Simulation summary

[r²SCAN + spin-orbit coupling] Pd₃S (Cmcm) (remark: The undoped crystal's own electrons and holes change the coefficient by 10 μV/K or more up to 10²¹ per cm³ at 300 K, up to 10²¹ at 600 K and up to 10²¹ at 900 K, and the second set's often at heavier doping and lower temperature too. Those values, of which some even have their sign reversed, hang on the overlap, and on giving electrons and holes the same relaxation time. r2SCAN can close a real gap. HSE06 gives these bands no gap): undoped Seebeck coefficient (300 K) = 1 μV/K, undoped Seebeck coefficient (600 K) = -6 μV/K, undoped Seebeck coefficient (900 K) = -14 μV/K
[HSE06 + spin-orbit coupling] ZrPdSi (Pnma): undoped Seebeck coefficient (300 K) = -9 μV/K, undoped Seebeck coefficient (600 K) = -9 μV/K, undoped Seebeck coefficient (900 K) = -12 μV/K
[r²SCAN + spin-orbit coupling] half-Heusler LaPdBi (remark: The undoped crystal's own electrons and holes change the coefficient by 10 μV/K or more up to 10¹⁸ per cm³ at 300 K, up to 10¹⁹ at 600 K and up to 10²⁰ at 900 K, and the second set's often at heavier doping and lower temperature too. Those values, of which some even have their sign reversed, hang on the gap, and on giving electrons and holes the same relaxation time. HSE06 gives these bands a gap of 0.24 eV): undoped Seebeck coefficient (300 K) = 89 μV/K, undoped Seebeck coefficient (600 K) = 17 μV/K, undoped Seebeck coefficient (900 K) = -9 μV/K
[r²SCAN + spin-orbit coupling] RhPS₄ (P1̄) (remark: The undoped crystal's own electrons and holes change the coefficient by 10 μV/K or more up to 10¹⁸ per cm³ at 900 K, and the second set's often at heavier doping and lower temperature too. Those values hang on the gap, and on giving electrons and holes the same relaxation time. r2SCAN usually makes a gap too narrow. HSE06 gives these bands a gap of 2.11 eV): undoped Seebeck coefficient (best conducting, 900 K) = 362 μV/K, undoped Seebeck coefficient (second, 900 K) = -659 μV/K, undoped Seebeck coefficient (third, 900 K) = -484 μV/K
[r²SCAN + spin-orbit coupling] Sr₃Sc₂Bi₄ (C2/m) (remark: The undoped crystal's own electrons and holes change the coefficient by 10 μV/K or more up to 10¹⁸ per cm³ at 300 K, up to 10²⁰ at 600 K and up to 10²⁰ at 900 K, and the second set's often at heavier doping and lower temperature too. Those values hang on the gap, and on giving electrons and holes the same relaxation time. r2SCAN usually makes a gap too narrow): undoped Seebeck coefficient (300 K) = 182 μV/K, undoped Seebeck coefficient (600 K) = 145 μV/K, undoped Seebeck coefficient (900 K) = 112 μV/K
[r²SCAN + spin-orbit coupling] LiBaSb (P63/mmc) (remark: The undoped crystal's own electrons and holes change the coefficient by 10 μV/K or more up to 10¹⁸ per cm³ at 900 K, and the second set's often at heavier doping and lower temperature too. Those values hang on the gap, and on giving electrons and holes the same relaxation time. r2SCAN usually makes a gap too narrow. HSE06 gives these bands a gap of 1.04 eV): undoped Seebeck coefficient (a, 600 K) = -148 μV/K, undoped Seebeck coefficient (a, 900 K) = -114 μV/K, undoped Seebeck coefficient (c, 600 K) = 341 μV/K, undoped Seebeck coefficient (c, 900 K) = 200 μV/K
[HSE06 + spin-orbit coupling] Ag₂InAlTe₄ (I4̄): undoped Seebeck coefficient (900 K) = -434 μV/K
[HSE06 + spin-orbit coupling] LuB₂C₂ (P4/mbm): undoped Seebeck coefficient (a, 300 K) = -1 μV/K, undoped Seebeck coefficient (a, 600 K) = -2 μV/K, undoped Seebeck coefficient (a, 900 K) = -3 μV/K, undoped Seebeck coefficient (c, 300 K) = -12 μV/K, undoped Seebeck coefficient (c, 600 K) = -20 μV/K, undoped Seebeck coefficient (c, 900 K) = -25 μV/K
[r²SCAN + spin-orbit coupling] ZnIn₂GeN₄ (I4̄2m) (remark: The undoped crystal's own electrons and holes change the coefficient by 10 μV/K or more up to 10¹⁹ per cm³ at 900 K, and the second set's often at heavier doping and lower temperature too. Those values hang on the gap, and on giving electrons and holes the same relaxation time. r2SCAN usually makes a gap too narrow. HSE06 gives these bands a gap of 1.54 eV): undoped Seebeck coefficient (a, 600 K) = -513 μV/K, undoped Seebeck coefficient (a, 900 K) = -329 μV/K, undoped Seebeck coefficient (c, 600 K) = -458 μV/K, undoped Seebeck coefficient (c, 900 K) = -290 μV/K
[r²SCAN + spin-orbit coupling] 1T-ZrS₂ (remark: The undoped crystal's own electrons and holes change the coefficient by 10 μV/K or more up to 10¹⁸ per cm³ at 900 K, and the second set's often at heavier doping and lower temperature too. Those values hang on the gap, and on giving electrons and holes the same relaxation time. r2SCAN usually makes a gap too narrow. HSE06 gives these bands a gap of 1.66 eV): undoped Seebeck coefficient (600 K) = -67 μV/K, undoped Seebeck coefficient (900 K) = -55 μV/K
[HSE06 + spin-orbit coupling] Mo2Se3S (P3m1): undoped Seebeck coefficient (a, 600 K) = -257 μV/K, undoped Seebeck coefficient (a, 900 K) = -116 μV/K
[HSE06 + spin-orbit coupling] C54 RuAl₂: undoped Seebeck coefficient (a, 300 K) = 919 μV/K, undoped Seebeck coefficient (a, 600 K) = 476 μV/K, undoped Seebeck coefficient (a, 900 K) = 327 μV/K, undoped Seebeck coefficient (b, 300 K) = 681 μV/K, undoped Seebeck coefficient (b, 600 K) = 294 μV/K, undoped Seebeck coefficient (b, 900 K) = 172 μV/K
[r²SCAN + spin-orbit coupling] BaMgSi (Pnma) (remark: The undoped crystal's own electrons and holes change the coefficient by 10 μV/K or more up to 10¹⁸ per cm³ at 300 K, up to 10¹⁹ at 600 K and up to 10²⁰ at 900 K, and the second set's often at heavier doping and lower temperature too. Those values hang on the gap, and on giving electrons and holes the same relaxation time. r2SCAN usually makes a gap too narrow. HSE06 gives these bands a gap of 0.37 eV): undoped Seebeck coefficient (300 K) = 169 μV/K, undoped Seebeck coefficient (600 K) = 57 μV/K, undoped Seebeck coefficient (900 K) = 24 μV/K
[HSE06 + spin-orbit coupling] Sr₅Sb₃F (I4/mcm): undoped Seebeck coefficient (600 K) = 96 μV/K, undoped Seebeck coefficient (900 K) = 24 μV/K
[HSE06 + spin-orbit coupling] YCu₂ScTe₄ (P2/m): undoped Seebeck coefficient (best conducting, 300 K) = 281 μV/K, undoped Seebeck coefficient (best conducting, 600 K) = 140 μV/K, undoped Seebeck coefficient (best conducting, 900 K) = 113 μV/K, undoped Seebeck coefficient (second, 300 K) = -282 μV/K, undoped Seebeck coefficient (second, 600 K) = -98 μV/K, undoped Seebeck coefficient (second, 900 K) = -25 μV/K
[r²SCAN + spin-orbit coupling] CuMg₂GaSe₄ (I4̄2m): undoped Seebeck coefficient (900 K) = -692 μV/K